Calculations on SSe₄SnZn₄ (R3m) with PBEsol yield a volume of the unit cell (hexagonal axes, 30 atoms) of 714.4 Å³ and a volume per atom of 23.81 Å³.
With PBE, we obtain for CsCl-type AlCo a volume of the unit cell of 23.14 Å³ and a number of atoms in the cell of 2.
Calculations on LaCuO3 (Pbcm) with r²SCAN+U yield a volume of the unit cell (20 atoms) of 278.4 Å³.
With PBE+D3, we obtain for vacancy-ordered double perovskite Cs2SnCl6 (Fm-3m) a volume of the unit cell (36 atoms) of 1207 Å³.
With PET-OMat-S (machine-learned potential), we obtain for Co₄Ge₂HfSi₂Ta₂ (Immm) a volume of the unit cell (22 atoms) of 302.0 Å³.
With r2SCAN, we obtain for TaRuAs (Pnma) a volume of the unit cell of 181.8 Å³ and a number of atoms in the cell of 12.
Calculations on Ti2CAs (R3m) with rVV10 yield a volume of the unit cell (hexagonal axes) of 164.3 Å³ and a number of atoms in the cell of 12.
With r²SCAN+rVV10, we obtain for Ba₃Te₇Th (Imm2) a volume of the unit cell (Z = 2) of 844.1 Å³.
With CHGNet 0.3.0 (machine-learned potential), we obtain for monoclinic wolframite NbO₄Sc a volume of the unit cell (Z = 2) of 145.0 Å³.
With r²SCAN+rVV10, we obtain for 1T-RhTe2 (P-3m1) a volume of the unit cell of 71.97 Å³ and a number of atoms in the cell of 3.
With PET-MAD-S 1.6 (machine-learned potential), we obtain for Be8HfTa3 (Fmmm) a volume of the unit cell (Z = 4) of 556.3 Å³ and a volume per atom of 11.59 Å³.
Calculations on BiCaO₆SbTi (R3) with MS1 yield a volume of the unit cell (hexagonal axes, Z = 3) of 434.8 Å³.
With PBEsol+D3(BJ), we obtain for HgMgSe₂ (P-4m2) a volume of the unit cell (4 atoms) of 109.2 Å³.
With PBE, we obtain for AlB₂N₃ (Cm) a volume of the unit cell (Z = 4) of 225.3 Å³.
Calculations on C₁₀H₉BrClNO₂ (P2₁) with HSE06+D3 yield a volume of the unit cell (Z = 2) of 518.5 Å³.
Calculations on TiNiSi-type GeMnNi with r2SCAN yield a volume of the unit cell of 158.0 Å³ and a number of atoms in the cell of 12.